First-principles data

According to r2SCAN with HSE06 band edges, Si on the Al site in Ca11Al14O32 (space group C2, No. 5) (Wyckoff position 4c at (0.02, 0.13, 0.29), growth conditions giving the defect its lowest formation energy) has a ΔH_f (E_F = E_VBM + E_g/2) of -1.17 eV.
At the r²SCAN level, SrCuRuO6 (space group C2) shows a m(Ru) of 0.41 μB.
According to r²SCAN, PdPt4Au (space group P4/mmm, No. 123) has a d_NN(Pd–Pt) of 2.77 Å, a d_NN(Pt–Pt) of 2.78 Å and a d_NN(Au–Au) of 2.79 Å.
According to MACE-MPA-0 (machine-learned potential), MgYRh2Ge2 (space group P-3m1, No. 164) has a ΔH_f of -0.79 eV/atom.
According to r2SCAN+U, Sc4V2O9 (space group P-3c1, No. 165) (remark: without LO-TO splitting) has a highest-frequency Γ mode without LO–TO splitting of 700 cm^-1.
At the r2SCAN+rVV10 level, Ca5SnTe6 (space group C2/m, No. 12) shows a F_vib(50 K) of 21 meV/atom, a F_vib(100 K) of 14 meV/atom, a F_vib(200 K) of -12 meV/atom, a F_vib(298 K) of -50 meV/atom, a F_vib(600 K) of -211 meV/atom and a F_vib(1000 K) of -485 meV/atom.
At the HSE06 level, Cs2Li2SeS (space group P21/m, No. 11) shows a computed band-gap energy of 3.40 eV.
According to r²SCAN, Sc6Sn2B (space group Fm-3m, No. 225) has a shear modulus of 47.0 GPa, a Young's modulus (Y) of 116 GPa, a Poisson ratio of 0.24, a crystallographic density D_x of 4.47 g/cm3, a bulk modulus (K) of 74.3 GPa and a universal anisotropy factor A_U of 0.40.
At the PBEsol level, Sc4La (space group I4/m, No. 87) shows a lowest q = 0 optical phonon frequency ν_opt (minus sign if imaginary) of 81.68 cm^-1.
According to r2SCAN+rVV10, Nd2Bi (space group I4/mmm, No. 139) has a shear modulus of 32.8 GPa, a Young's modulus (Y) of 82.8 GPa, a Poisson ratio of 0.26, a crystallographic density D_x of 8.69 g/cm3, a bulk modulus (K) of 58.0 GPa and a universal anisotropy factor A_U of 0.39.
According to PET-OMAD-S (machine-learned potential), KAlSi (space group P63/mmc) has a ΔH_f of -0.01 eV/atom.
At the PBEsol+DMFT level, ScNiO3 (space group R3c, No. 161) shows a max. long-lived d moment (PM state) of 0.707 μB, a max. d-shell μ_inst of 1.407 μB and a mass enhancement m*/m of 2.822.
According to r²SCAN, SrPd3Ga4 (space group P4/mmm, No. 123) has a number of electrons in occupied 4d states per Pd atom of 9.3, a band center ε_4d − E_F of occupied Pd states of -3.48 eV, a number of electrons in occupied 4s states per Ga atom of 1.2, a band center ε_4s − E_F of occupied Ga states of -6.39 eV, a number of electrons in occupied 4p states per Ga atom of 2.1 and a band center ε_4p − E_F of occupied Ga states of -3.24 eV.
According to r²SCAN, Ca2Ti3O8 (space group C2/m, No. 12) has a stiffness matrix element C11 of 211 GPa, a stiffness matrix element C12 of 65.3 GPa, a stiffness matrix element C13 of 94.1 GPa, a stiffness matrix element C22 of 254 GPa, a stiffness matrix element C23 of 127 GPa and a stiffness matrix element C33 of 248 GPa.
At the r²SCAN level, Co5NiAl6 (space group Cmmm, No. 65) (at the lattice parameters of Ru5NiAl6) shows a net magnetization of 0.26 Bohr magnetons per atom.
At the r2SCAN+U level, Mn3Cr2V(PO4)6 (space group P1, No. 1) shows an effective valence band density of states (300 K) of 6e+20 cm⁻³, a ΔE to next VB (same spin) of 0.06 eV and an energy distance to the opposite-spin VBM of 0.76 eV.
At the r²SCAN level, K2Ag2GeS4 (space group Fddd, No. 70) (at T = 300 K) shows a κ_lat (a axis) of 0.85 W/(m K), a lattice thermal conductivity κ_l in the b direction of 0.40 W/(m K) and a lattice thermal conductivity along [001] of 0.60 W/(m K).
At the r2SCAN+rVV10 with HSE06 band edges level, a hexagonal LaGa2 (10-11)/tetragonal SrS2 (112) Schottky contact (remark: this method failed a lab check: a barrier's change between two metals on one substrate) shows an electron barrier height of 1.56 eV and a hole barrier height of 0.82 eV.
At the r²SCAN level, MnGeO (space group Pmn21) shows an unscreened plasma frequency of 4.10 eV, a √⟨v_F²⟩ of 6.79 ×10⁵ m/s, an electrical resistivity times electron MFP of 21.0 ×10⁻¹⁶ Ω m², a minimum plasma energy ħω_p of 1.97 eV, a maximum plasma frequency of 6.08 eV and a product of bulk resistivity and mean free path (ρ_0λ) along the optimal axis of 9.99 ×10⁻¹⁶ Ω m².
According to r²SCAN, CaPdPt (space group Imma, No. 74) has an unscreened plasma frequency of 4.33 eV, a √⟨v_F²⟩ of 4.57 ×10⁵ m/s, an electrical resistivity times electron MFP of 12.9 ×10⁻¹⁶ Ω m², a minimum plasma energy ħω_p of 3.79 eV, a maximum plasma frequency of 4.90 eV and a product of bulk resistivity and mean free path (ρ_0λ) along the optimal axis of 10.5 ×10⁻¹⁶ Ω m².
According to r2SCAN+rVV10, P63/mmc AuSn(0001) on C2/m NbTe2(20-1) has a closest atomic contact across the interface of 2.62 Å.
At the r2SCAN's bands fitted to HSE06's (with spin-orbit coupling) level, ZnSbO2Cl (space group P21/m, No. 11) shows a HSE06 band gap of the underlying bands, including spin–orbit coupling of 3.87 eV.
According to PBEsol, In7Si2O8 (space group Fm-3m, No. 225) has a net magnetization of 0.00 Bohr magnetons per atom.
At the r2SCAN+rVV10 level, Sn-119 Mossbauer data on Sn3Se2S2 (space group C2/m, No. 12) shows a site-averaged isomer shift δ_IS (CaSnO3 or SnO2 reference) of 2.66 mm/s.